At the r²SCAN level, RhLaGeN in P4/nmm shows a cell volume (8 atoms) of 138.5 Å³.